When Rb2AgAsF6 [Fm-3m] is calculated with N12, the cell volume is 693.6 Å³ and the number of atoms in the cell is 40. We ran PW91 on Al2AsIn2P3 [Cm, monoclinic] and found that its cell volume is 392.8 Å³ and its number of formula units Z is 2. When ScRh7 [Fm-3m] is calculated with DFT (r2SCAN), the cell volume is 452.8 Å³ and the number of atoms in the cell is 32. When NiO4ScZn [C2/c, monoclinic] is calculated with r2SCAN+U, the cell volume (28 atoms) is 304.1 Å³. When Ba8N2Pt [C2/m, monoclinic] is calculated with r2SCAN+rVV10, the cell volume is 1103 Å³ and the number of formula units Z is 2. We ran DFT (PBEsol) on AsGa4PSb2 [P-4m2, tetragonal] and found that its cell volume is 198.7 Å³, its number of formula units Z is 1 and its volume per atom is 24.83 Å³. When BaO6SrTaY [I-4, tetragonal] is calculated with hybrid DFT (HSE06), the cell volume (20 atoms) is 290.7 Å³ and the volume per atom is 14.53 Å³. When Pb2PaMoO6 [C2/m] is calculated with r2SCAN+U, the cell volume is 299.2 Å³ and the number of formula units Z is 2. When HfSSe [P3m1] is calculated with MACE-MPA-0+D3(BJ) (machine-learned potential), the cell volume (3 atoms) is 68.22 Å³. We ran DFT (PBEsol) on Ag4Br8CdHg [Amm2, orthorhombic] and found that its cell volume is 859.6 Å³, its number of formula units Z is 2 and its volume per atom is 30.70 Å³. When dimolybdenum trisulfide [P21/m, monoclinic] is calculated with DFT (PBEsol), the cell volume (10 atoms) is 159.3 Å³. We ran EAM (force field) on AgPt6Zr [Amm2, orthorhombic] and found that its cell volume (48 atoms) is 773.9 Å³. When CsCl-type MgPd is calculated with SCAN, the cell volume (Z = 1) is 30.85 Å³ and the volume per atom is 15.42 Å³. We ran DFT (PBEsol) on GeLaNi [P63/mmc, hexagonal] and found that its cell volume (6 atoms) is 123.1 Å³. When C9Si [R3m] is calculated with DFT (PBEsol), the cell volume (hexagonal axes) is 195.4 Å³, the number of atoms in the cell is 30 and the volume per atom is 6.513 Å³. When Si6TaV2 [C222, orthorhombic] is calculated with PET-MAD-S 1.6 (machine-learned potential), the cell volume (Z = 2) is 235.0 Å³. When AgV3 [Cmmm, orthorhombic] is calculated with MS-B86bl, the cell volume is 114.4 Å³ and the number of atoms in the cell is 8. When Mg5La [P4/mmm] is calculated with optPBE-vdW, the cell volume is 153.1 Å³ and the number of formula units Z is 1. When Cu2GeS2Se2Zn [Fmm2, orthorhombic] is calculated with hybrid DFT (HSE06), the cell volume (32 atoms) is 654.1 Å³. We ran DFT (PBEsol) on alpha-yttrium sulfide fluoride [P4/nmm, tetragonal] and found that its cell volume (6 atoms) is 94.51 Å³. When Ag6Sn [R-3m, rhombohedral] is calculated with DFT (r2SCAN), the cell volume (hexagonal axes) is 383.2 Å³ and the number of formula units Z is 3. We ran r2SCAN+rVV10 on Cs3TlU2Te6 [C2/m] and found that its cell volume (Z = 2) is 989.8 Å³ and its volume per atom is 41.24 Å³. When HINa2 [P4/mmm, tetragonal] is calculated with PET-MAD-S 1.6+D3(BJ) (machine-learned potential), the cell volume (Z = 1) is 106.5 Å³. When PdRu8 [I4/mmm, tetragonal] is calculated with DFT (r2SCAN), the cell volume is 246.3 Å³, the number of atoms in the cell is 18 and the volume per atom is 13.69 Å³.